DFT results

compound, symmetry, case, theory, mean isomer shift against CaSnO3 or SnO2 [mm/s]
tetragonal Sn₄Au₄Ti₃, I-42m, Sn-119 Mossbauer data, r²SCAN, 1.69
orthorhombic Sn₄Y, Imma, Sn-119 Mossbauer data, r²SCAN, 2.47
tetragonal BiSn₃Mg₄Sr₂, P-4m2, Sn-119 Mossbauer data, r²SCAN, 1.96
In5Ga2Sn4, C2/m, 119Sn Mössbauer spectrum, r²SCAN, 2.65
SnPO4, C2/m, 119Sn Mössbauer spectrum, r²SCAN, 2.23
orthorhombic Sn₂Al₂S₅, Pna2₁, Sn-119 Mossbauer data, r²SCAN, 3.51
orthorhombic Sn₆RhCa₂, Amm2, Sn-119 Mossbauer data, r²SCAN, 2.14
monoclinic Sn₂AgCuY₂, Pm, Sn-119 Mossbauer data, r²SCAN, 1.69
orthorhombic Sn₈AgLa₄, Pmm2, Sn-119 Mossbauer data, r²SCAN, 2.15
orthorhombic tin monosulfide, Amm2, Sn-119 Mossbauer data, r2SCAN+rVV10, 3.14
tetragonal Sn₄Pd₃ScLa₂, P-4m2, Sn-119 Mossbauer data, r²SCAN, 1.78
Ba2IrZn3Sn4, P-4m2, 119Sn Mössbauer spectrum, r²SCAN, 2.02